Calculated properties

Calculations on PdPtP₄ (palladium platinum phosphide) (#2) with r2SCAN meta-GGA yield a cell volume (Z = 1) of 99.54 Å³.

Calculations on the Zr-Ga compound ZrGa₈ (#139) with PET-OMat-S (machine-learned potential) yield a cell volume V of 330.2 Å³ and a number of formula units Z of 2.

Calculations on the Pd-Hf-In compound Pd₂HfIn (#225) with PBE0 yield a unit-cell volume of 281.3 Å³ and a number of atoms in the cell of 16.

Calculations on Li₁₈Si₃Ge₅ (#156) with DFT (PBE) yield a unit cell volume of 404.3 Å³ and a number of formula units Z of 1.

Calculations on MgRbSbCl₆ (#149) with HSE06 hybrid DFT yield a volume of the conventional unit cell of 290.7 Å³ and a number of atoms in the cell of 9.

Calculations on PbLaSn2SiP3S12 (P1) with r2SCAN meta-GGA yield a conventional cell volume of 475.4 Å³ and a number of formula units Z of 1.

Calculations on Si₅C (#156) with DFT-LDA yield a unit cell volume of 97.76 Å³ and a number of formula units Z of 1.

With DFT (PBEsol), we obtain for ferroelectric LiTaO3 (R3c) a unit cell volume (hexagonal axes) of 315.8 Å³, a number of atoms in the cell of 30 and a volume per atom of 10.53 Å³.